- ZnGaAlSe4 [#82]: r2SCAN unit cell volume (14 atoms) 339.1 Å³
- CdAgBi [#186]: rev-vdW-DF2 cell volume 160.0 Å³, number of formula units Z 2
- BaAgPS4 [#82]: HSE06 cell volume V (Z = 2) 419.6 Å³
- titanite-type CaSi2O5 [C2/c]: HSE06 unit cell volume (32 atoms) 321.6 Å³
- ZrNbZn6 [#123]: r2SCAN cell volume V (8 atoms) 124.9 Å³
- Sc2Se3 [Pnma]: SevenNet-l3i5 (machine-learned potential) volume of the unit cell (Z = 4) 427.8 Å³, volume per atom 21.39 Å³
- EuLiTeF [P4/nmm]: HSE06 unit cell volume 175.7 Å³, number of atoms in the cell 8
- Pt2GeO6 [#12]: r2SCAN+rVV10 unit cell volume 205.7 Å³, number of formula units Z 2, volume per atom 11.43 Å³